First-principles data

| Crystal | Symmetry | Functional | Remark | Formation energy from the elements [eV per atom] |
|---|---|---|---|---|
| AlSbO4 | Cmcm | PBEsol+D3(BJ) | doubtful: it includes the strain energy of another functional's geometry | -1.94 |
| half-Heusler MgCuSn | - | r²SCAN+SOC | - | -0.19 |